{"compound": "Ag2Hg6BiSbO12", "space_group": "R-3", "method": "SCAN+rVV10", "unit cell volume (hexagonal axes, 66 atoms) [Å³]": 1022}
{"compound": "YNbO4", "space_group": "P-4m2", "method": "PBEsol", "unit cell volume [Å³]": 67.57, "number of formula units Z": 1}